| Crystal | Symmetry | Functional | Remark | Result |
|---|---|---|---|---|
| HgB2CSn | Pmn21 | rev-vdW-DF2 | - | volume of the conventional unit cell (Z = 2) 161.6 Å³; volume per atom 16.16 Å³ |
| Li$_{4}$CS$_{6}$O | P31m, #157 | GGA-PBE | - | volume of the conventional unit cell 189.4 Å³; number of formula units Z 1 |
| Pd5Al3 | Pbam | r²SCAN | - | volume of the conventional unit cell 228.5 Å³; number of formula units Z 2 |
| NaLi$_{2}$YP$_{2}$ | P$\bar{3}$m1, #164 | r²SCAN | - | volume of the conventional unit cell (6 atoms) 105.2 Å³ |
| HgMn$_{3}$SeTe$_{3}$ | P3m1, #156 | PET-OMat-S (machine-learned potential) | not the ground state | volume of the conventional unit cell 253.1 Å³; number of atoms in the cell 8 |
| NaInS2 | P-3m1 | PET-MAD-S 1.6 (machine-learned potential) | - | volume of the conventional unit cell (Z = 1) 84.71 Å³ |
| Bi2OS2 | P4/nmm | rVV10 | - | volume of the conventional unit cell 227.6 Å³; number of atoms in the cell 10 |
| GaBAs$_{2}$ | P$\bar{4}$m2, #115 | GGA-PBEsol | - | volume of the conventional unit cell 71.33 Å³; number of atoms in the cell 4; volume per atom 17.83 Å³ |
| TaVW$_{2}$ | Pmmm, #47 | GGA-PBEsol | - | volume of the conventional unit cell 61.80 Å³; number of atoms in the cell 4 |
| Al4SnSb2Te | I-42m | HSE06 | - | volume of the conventional unit cell (Z = 2) 476.8 Å³; volume per atom 29.80 Å³ |
| Ba$_{3}$MgTe$_{2}$F$_{4}$ | I$\bar{4}$m2, #119 | r²SCAN | - | volume of the conventional unit cell (Z = 2) 515.4 Å³ |
| Ca$_{4}$Cu | C2/m, #12 | r²SCAN | - | volume of the conventional unit cell 699.6 Å³; number of formula units Z 4 |
| Be3ScO3(BO3) | R3 | r²SCAN | - | volume of the conventional unit cell (hexagonal axes, 33 atoms) 287.8 Å³ |
| SnSi$_{4}$C | Cm, #8 | MACE-MPA-0 (machine-learned potential) | - | volume of the conventional unit cell 474.1 Å³; number of formula units Z 4; volume per atom 19.75 Å³ |
| Ti$_{5}$Ta$_{2}$Pd | Fmm2, #42 | r²SCAN | - | volume of the conventional unit cell 537.0 Å³; number of formula units Z 4; volume per atom 16.78 Å³ |
| Nb5N6 | Cmmm | r²SCAN | - | volume of the conventional unit cell 248.2 Å³; number of atoms in the cell 22 |